## Lu2 Ru3 Si5 in P4/mnc
r2SCAN results
zz component of the Lu electric-field-gradient tensor in its principal axis system: 12.8 ×10²¹ V/m²
asymmetry parameter η of the Lu EFG tensor: 0.32
absolute value of the nuclear quadrupole coupling constant of lutetium: 1083 MHz
highest-frequency Lu NQR line: 230 MHz

## Nb4InSnC2 in P-6m2
r2SCAN results
zz component of the C electric-field-gradient tensor in its principal axis system: 0.09 ×10²¹ V/m²
asymmetry parameter η of the C EFG tensor: 0.00

## Ca2 Hf1 Pt4 Si3 in P-4m2
r2SCAN results
zz component of the Ca electric-field-gradient tensor in its principal axis system: 0.97 ×10²¹ V/m²
asymmetry parameter η of the Ca EFG tensor: 0.94
absolute value of the nuclear quadrupole coupling constant of calcium: 0.954 MHz
highest-frequency Ca NQR line: 0.185 MHz
zz component of the Hf electric-field-gradient tensor in its principal axis system: 7.11 ×10²¹ V/m²
asymmetry parameter η of the Hf EFG tensor: 0.00

## Al2 La3 Sn4 in C2/m
r2SCAN results
zz component of the Al electric-field-gradient tensor in its principal axis system: -0.31 ×10²¹ V/m²
asymmetry parameter η of the Al EFG tensor: 0.77
absolute value of the nuclear quadrupole coupling constant of aluminum: 1.09 MHz
highest-frequency Al NQR line: 0.299 MHz

## Ca2HfTaP4 in P2/m
r2SCAN results
zz component of the Hf electric-field-gradient tensor in its principal axis system: -8.32 ×10²¹ V/m²
asymmetry parameter η of the Hf EFG tensor: 0.56
absolute value of the nuclear quadrupole coupling constant of hafnium: 678 MHz
highest-frequency Hf NQR line: 140 MHz
zz component of the Ta electric-field-gradient tensor in its principal axis system: -9.63 ×10²¹ V/m²
asymmetry parameter η of the Ta EFG tensor: 0.71

## Ga5 Ir1 Y1 in P4/mmm
r2SCAN results
zz component of the Y electric-field-gradient tensor in its principal axis system: -1.44 ×10²¹ V/m²
asymmetry parameter η of the Y EFG tensor: 0.00

## Ag1 As2 Nd1 in Pnma
r2SCAN results
zz component of the Ag electric-field-gradient tensor in its principal axis system: 0.13 ×10²¹ V/m²
asymmetry parameter η of the Ag EFG tensor: 0.28

## Co1 Ni2 in C2/m
r2SCAN results
zz component of the Co electric-field-gradient tensor in its principal axis system: -2.32 ×10²¹ V/m²
asymmetry parameter η of the Co EFG tensor: 0.78
absolute value of the nuclear quadrupole coupling constant of cobalt: 23.6 MHz
highest-frequency Co NQR line: 4.72 MHz

## MnC6O6N2H6S2F6 in P-1
r2SCAN+U+rVV10 results
zz component of the Mn electric-field-gradient tensor in its principal axis system: -2.16 ×10²¹ V/m²
asymmetry parameter η of the Mn EFG tensor: 0.15
absolute value of the nuclear quadrupole coupling constant of manganese: 17.3 MHz
highest-frequency Mn NQR line: 5.16 MHz
zz component of the N electric-field-gradient tensor in its principal axis system: -5.72 ×10²¹ V/m²
asymmetry parameter η of the N EFG tensor: 0.01

## FeCuAl2 in P4/mmm
r2SCAN results
zz component of the Al electric-field-gradient tensor in its principal axis system: 0.30 ×10²¹ V/m²
asymmetry parameter η of the Al EFG tensor: 0.00
absolute value of the nuclear quadrupole coupling constant of aluminum: 1.06 MHz
highest-frequency Al NQR line: 0.319 MHz

## S4 Sr1 Tl1 V1 in P21/m
r2SCAN+rVV10 results
zz component of the V electric-field-gradient tensor in its principal axis system: -1.42 ×10²¹ V/m²
asymmetry parameter η of the V EFG tensor: 0.61
absolute value of the nuclear quadrupole coupling constant of vanadium: 1.79 MHz
highest-frequency V NQR line: 0.368 MHz

## O6 Pa1 Rb2 U1 in P4/mmm
r2SCAN results
zz component of the Rb electric-field-gradient tensor in its principal axis system: 0.02 ×10²¹ V/m²
asymmetry parameter η of the Rb EFG tensor: 0.00
absolute value of the nuclear quadrupole coupling constant of rubidium: 0.066 MHz
highest-frequency Rb NQR line: 0.033 MHz

## La7ReCl12 in R-3
r2SCAN+rVV10 results
zz component of the Re electric-field-gradient tensor in its principal axis system: -11.5 ×10²¹ V/m²
asymmetry parameter η of the Re EFG tensor: 0.00
absolute value of the nuclear quadrupole coupling constant of rhenium: 538 MHz
highest-frequency Re NQR line: 161 MHz

## Ga2 Ge3 La3 in Cmcm
r2SCAN results
zz component of the Ga electric-field-gradient tensor in its principal axis system: 4.15 ×10²¹ V/m²
asymmetry parameter η of the Ga EFG tensor: 0.68
absolute value of the nuclear quadrupole coupling constant of gallium: 17.2 MHz
highest-frequency Ga NQR line: 9.21 MHz

## Ge5 Se1 Te4 in I4/mmm
r2SCAN+rVV10 results
zz component of the Se electric-field-gradient tensor in its principal axis system: 3.30 ×10²¹ V/m²
asymmetry parameter η of the Se EFG tensor: 0.00

## Al2 La3 Zn9 in Immm
r2SCAN results
zz component of the Al electric-field-gradient tensor in its principal axis system: 1.09 ×10²¹ V/m²
asymmetry parameter η of the Al EFG tensor: 0.87
absolute value of the nuclear quadrupole coupling constant of aluminum: 3.85 MHz
highest-frequency Al NQR line: 1.04 MHz

## B2 Pd2 Pt3 in C2/m
r2SCAN results
zz component of the Pd electric-field-gradient tensor in its principal axis system: -2.77 ×10²¹ V/m²
asymmetry parameter η of the Pd EFG tensor: 0.44
absolute value of the nuclear quadrupole coupling constant of palladium: 44.2 MHz
highest-frequency Pd NQR line: 12.8 MHz
zz component of the B electric-field-gradient tensor in its principal axis system: 0.56 ×10²¹ V/m²

## Fe1 In4 Y1 in Cmcm
r2SCAN results
zz component of the Y electric-field-gradient tensor in its principal axis system: 5.04 ×10²¹ V/m²
asymmetry parameter η of the Y EFG tensor: 0.12
zz component of the Fe electric-field-gradient tensor in its principal axis system: -3.83 ×10²¹ V/m²
asymmetry parameter η of the Fe EFG tensor: 0.64

## CaYCu2Ge2 in P-3m1
r2SCAN results
zz component of the Ca electric-field-gradient tensor in its principal axis system: -0.76 ×10²¹ V/m²
asymmetry parameter η of the Ca EFG tensor: 0.00
absolute value of the nuclear quadrupole coupling constant of calcium: 0.753 MHz
highest-frequency Ca NQR line: 0.161 MHz
zz component of the Y electric-field-gradient tensor in its principal axis system: -0.22 ×10²¹ V/m²
asymmetry parameter η of the Y EFG tensor: 0.00

## Na2SnSe3 in P21/c
r2SCAN+rVV10 results
zz component of the Sn electric-field-gradient tensor in its principal axis system: 11.7 ×10²¹ V/m²
asymmetry parameter η of the Sn EFG tensor: 0.88

## beta-Zn2(SeO3)Cl2
r2SCAN+rVV10 results
zz component of the Se electric-field-gradient tensor in its principal axis system: -35.7 ×10²¹ V/m²
asymmetry parameter η of the Se EFG tensor: 0.07

## Co1 Ru2 W1 in P4/mmm
r2SCAN results
zz component of the W electric-field-gradient tensor in its principal axis system: -2.24 ×10²¹ V/m²
asymmetry parameter η of the W EFG tensor: 0.07
zz component of the Co electric-field-gradient tensor in its principal axis system: -2.40 ×10²¹ V/m²
asymmetry parameter η of the Co EFG tensor: 0.88
absolute value of the nuclear quadrupole coupling constant of cobalt: 24.3 MHz
highest-frequency Co NQR line: 4.78 MHz

## Na2Y2B2TeO10 in P21/c
r2SCAN results
zz component of the B electric-field-gradient tensor in its principal axis system: 2.68 ×10²¹ V/m²
asymmetry parameter η of the B EFG tensor: 0.42
absolute value of the nuclear quadrupole coupling constant of boron: 2.63 MHz
highest-frequency B NQR line: 1.35 MHz
zz component of the Te electric-field-gradient tensor in its principal axis system: 15.5 ×10²¹ V/m²
asymmetry parameter η of the Te EFG tensor: 0.29

## Ca1 Cu1 La1 S2 Se1 in Cmcm
r2SCAN results
zz component of the Se electric-field-gradient tensor in its principal axis system: -9.39 ×10²¹ V/m²
asymmetry parameter η of the Se EFG tensor: 0.81
zz component of the S electric-field-gradient tensor in its principal axis system: 4.64 ×10²¹ V/m²
asymmetry parameter η of the S EFG tensor: 0.02
absolute value of the nuclear quadrupole coupling constant of sulfur: 7.78 MHz
highest-frequency S NQR line: 3.89 MHz